First-principles data

Y2CoAg [P4/mmm]; optB88-vdW; volume of the unit cell 83.61 Å³; number of atoms in the cell 4